Mo1 W3 [P2/m, monoclinic] by r2SCAN → plasma energy 7.6 eV, root mean square Fermi speed 0.92 ×10⁶ m/s, coupling weighted logarithmic mean phonon energy 20 meV, coupling weighted root mean square phonon energy 22 meV, lambda times mean square phonon energy 140 meV², phonon energy below which half of lambda lies 20 meV